{"formula": "AgK₂Te₄V", "sg": "#70", "xc": "PBEsol", "unit cell volume (Z = 8) [Å³]": 2083}